{"formula": "fluorite protactinium dioxide", "xc": "r²SCAN", "relative energy of the rutile phase [meV atom⁻¹]": 149}